Computed values

1. C2H8N6NiS2 [P21/c], at 4 GPa: r2SCAN+rVV10 maximum distance from S to its first-shell neighbors 1.757 Å, relative volume change -11.98 %